Calculated properties

PdCl3 (Immm) by r²SCAN+rVV10 -> cell volume V (Z = 4) 345.1 Å³